r2SCAN gives Ca2Sn (P63/mmc) a density of states at the Fermi level of 0.091 per eV per atom.
r2SCAN gives monoclinic Mg4CuGa (C2/c, no. 15) a density of states at the Fermi level of 0.35 per eV per atom.